Simulation summary

PET-OMat-S (machine-learned potential) gives Ti4Cr3 (I4/mmm) an elastic constant C44 of 10.42 GPa, a Poisson's ratio (Hill average) of 0.422, a longitudinal speed of sound in a polycrystal of 5.282 km/s, a transverse speed of sound in a polycrystal of 1.943 km/s and an elastic Debye temperature of 268.9 K.

EAM (force field) gives ordered Mo0.5W1.5Ta (P4/mmm) an elastic constant C44 of 124.4 GPa, a Poisson's ratio (Hill average) of 0.305, a longitudinal speed of sound in a polycrystal of 4.910 km/s, a transverse speed of sound in a polycrystal of 2.602 km/s and an elastic Debye temperature of 340.3 K.